Within MACE-MPA-0 (machine-learned potential), La₂HgSnO₆ in P4/mmm, #123 is found to have a unit cell volume of 149.3 Å³, a number of formula units Z of 1 and a volume per atom of 14.93 Å³. Hf₃SiO₈ in C2, #5 was studied in hybrid DFT (HSE06), where its unit cell volume equals 253.4 Å³, its number of formula units Z equals 2 and its volume per atom equals 10.56 Å³. Sr2Pt2Sb3As in Amm2 was studied in DFT (r2SCAN), where its unit cell volume equals 409.6 Å³ and its number of formula units Z equals 2. Within DFT (r2SCAN), SrSc2HfO6 in R-3 is found to have a unit cell volume (hexagonal axes, Z = 3) of 421.3 Å³. C6H14N4O4Te2 in P-1 was studied in rVV10, where its unit cell volume (30 atoms) equals 349.3 Å³. K₂NaAlO₃ in Cmme, #67 was studied in DFT (r2SCAN), where its unit cell volume equals 424.8 Å³ and its number of formula units Z equals 4. Within DFT (PBE), GeIn₂S₂Te₂ in Imm2, #44 is found to have a unit cell volume (14 atoms) of 375.2 Å³ and a volume per atom of 26.80 Å³. Within DFT (r2SCAN), TaNb₁₂Al₃ in Pmmm, #47 is found to have a unit cell volume (Z = 1) of 282.4 Å³ and a volume per atom of 17.65 Å³.